Calculated properties

1. Na2MnAuBr6 (space group P1): r2SCAN+U+rVV10 energy above the convex hull 123 meV per atom, density ρ 4.67 g cm⁻³, E_form (SOC) -1.024 eV/atom
2. CuZn2WO6 (space group P1): DFT (r2SCAN) energy above the convex hull 84 meV per atom, cohesive energy E_c 4.87 eV/atom, density ρ 7.15 g cm⁻³, E_form (SOC) -1.677 eV/atom
3. C12H8ClFN4O7 (space group P-1, triclinic): r2SCAN+rVV10 energy above the convex hull 522 meV per atom, cohesive energy E_c 4.85 eV/atom, density ρ 1.83 g cm⁻³
4. RbCrV2O7 (space group P2/c): r2SCAN+U energy above the convex hull 4 meV per atom, density ρ 4.23 g cm⁻³
5. Hg3H2As2O8 (space group C2/c, monoclinic): r2SCAN+rVV10 energy above the convex hull 4 meV per atom, cohesive energy E_c 3.41 eV/atom, density ρ 7.35 g cm⁻³, E_form (SOC) -1.014 eV/atom
6. C13H17NO4 (space group P-1, triclinic): r2SCAN+rVV10 energy above the convex hull 157 meV per atom, cohesive energy E_c 4.77 eV/atom, density ρ 1.37 g cm⁻³
7. Sn3ZnCs2Se8 (space group P212121, orthorhombic): r2SCAN+rVV10 energy above the convex hull 0.0 meV per atom, cohesive energy E_c 3.32 eV/atom, density ρ 4.83 g cm⁻³, E_form (SOC) -0.802 eV/atom [experiment: density 4.822 g/cm³ (orthorhombic, calculated from X-ray cell)]
8. Np3LaNa4Se8 (space group R-3m, rhombohedral): r2SCAN+rVV10 energy above the convex hull 0.0 meV per atom, cohesive energy E_c 4.62 eV/atom, density ρ 6.05 g cm⁻³, E_form (SOC) -1.735 eV/atom
9. C15H18N4 (space group P-1, triclinic): r2SCAN+rVV10 energy above the convex hull 173 meV per atom, cohesive energy E_c 4.82 eV/atom, density ρ 1.34 g cm⁻³
10. MnSr2Br6 (space group P21/c, monoclinic): r2SCAN+U+rVV10 energy above the convex hull 0.0 meV per atom, density ρ 4.44 g cm⁻³
11. VPbRbS4 (space group P21/m, monoclinic): r2SCAN+rVV10 energy above the convex hull 0.0 meV per atom, cohesive energy E_c 4.07 eV/atom, density ρ 4.11 g cm⁻³, E_form (SOC) -1.008 eV/atom
12. C18H16Cl2N2O2 (space group P-1, triclinic): r2SCAN+rVV10 energy above the convex hull 241 meV per atom, cohesive energy E_c 5.01 eV/atom, density ρ 1.53 g cm⁻³
13. CsYSe2O8 (space group P-3, trigonal): DFT (r2SCAN) energy above the convex hull 0.0 meV per atom, cohesive energy E_c 4.42 eV/atom, density ρ 3.66 g cm⁻³
14. Cu4GeP8 (space group I41/a, tetragonal): DFT (r2SCAN) energy above the convex hull 14 meV per atom, cohesive energy E_c 3.73 eV/atom, density ρ 4.44 g cm⁻³
15. NaBN2H6 (space group P21/c, monoclinic): DFT (r2SCAN) energy above the convex hull 218 meV per atom, cohesive energy E_c 3.35 eV/atom, density ρ 1.26 g cm⁻³
16. PaCe3Cs3Se8 (space group R-3m, rhombohedral): r2SCAN+rVV10 energy above the convex hull 11 meV per atom, cohesive energy E_c 4.87 eV/atom, density ρ 5.06 g cm⁻³
17. LaAgSnSe3 (space group Pnma): r2SCAN+rVV10 energy above the convex hull 96 meV per atom, cohesive energy E_c 4.27 eV/atom, density ρ 6.38 g cm⁻³, E_form (SOC) -1.100 eV/atom
18. FrCrC2O6 (space group R-3, rhombohedral): r2SCAN+U energy above the convex hull 0.0 meV per atom, density ρ 4.64 g cm⁻³, E_form (SOC) -1.888 eV/atom
19. RuNiLaSrO6 (space group Pc, monoclinic): r2SCAN+U energy above the convex hull 0.0 meV per atom, density ρ 6.58 g cm⁻³
20. InPbKCl4 (space group I4mm, tetragonal): r2SCAN+rVV10 energy above the convex hull 135 meV per atom, cohesive energy E_c 3.16 eV/atom, density ρ 3.44 g cm⁻³, E_form (SOC) -1.412 eV/atom
21. RbAlTi2O6 (space group C2/c): DFT (r2SCAN) energy above the convex hull 65 meV per atom, cohesive energy E_c 6.17 eV/atom, density ρ 3.29 g cm⁻³
22. PdLi8O6 (space group R-3, rhombohedral): DFT (r2SCAN) energy above the convex hull 4 meV per atom, cohesive energy E_c 4.01 eV/atom, density ρ 3.44 g cm⁻³
23. MoWO6 (space group R3m, rhombohedral): DFT (r2SCAN) energy above the convex hull 23 meV per atom, cohesive energy E_c 6.00 eV/atom, density ρ 5.54 g cm⁻³, E_form (SOC) -2.160 eV/atom
24. K2Co(SeO4)2·2H2O (space group P-1, triclinic): r2SCAN+U energy above the convex hull 0.0 meV per atom, density ρ 3.21 g cm⁻³
25. GaBiSr2O5 (space group Cmc21, orthorhombic): DFT (r2SCAN) energy above the convex hull 105 meV per atom, cohesive energy E_c 4.80 eV/atom, density ρ 6.46 g cm⁻³, E_form (SOC) -2.210 eV/atom
26. vendidaite (Al2(SO4)(OH)3Cl·6H2O): r2SCAN+rVV10 energy above the convex hull 0.0 meV per atom, cohesive energy E_c 4.13 eV/atom, density ρ 2.02 g cm⁻³
27. ScNa2Cl5 (space group Cmcm, orthorhombic): r2SCAN+rVV10 energy above the convex hull 59 meV per atom, cohesive energy E_c 3.90 eV/atom, density ρ 2.04 g cm⁻³
28. CoGaCr2O6 (space group R3): r2SCAN+U energy above the convex hull 58 meV per atom, density ρ 5.77 g cm⁻³
29. C12H12BN8Tl (space group P-1, triclinic): r2SCAN+rVV10 energy above the convex hull 178 meV per atom, cohesive energy E_c 5.02 eV/atom, density ρ 2.32 g cm⁻³, E_form (SOC) -0.084 eV/atom
30. FeSr2O3Br (space group P4/nmm, tetragonal): r2SCAN+U+rVV10 energy above the convex hull 0.0 meV per atom, density ρ 5.10 g cm⁻³
31. Rb2TbYS4 (space group P2/m): r2SCAN+rVV10 (remark: 4f levels left out) energy above the convex hull 0.0 meV per atom, density ρ 4.20 g cm⁻³
32. Bi2PrRb3S6 (space group C2/m, monoclinic): r2SCAN+rVV10 (remark: 4f levels left out) energy above the convex hull 0.0 meV per atom, density ρ 4.85 g cm⁻³, E_form (SOC) -1.281 eV/atom